HSE06 gives rhombohedral B2 Ba1 Hf1 O6 (R$\bar{3}$, rhombohedral) a conventional cell volume (hexagonal axes) of 390.3 Å³ and a number of atoms in the cell of 30.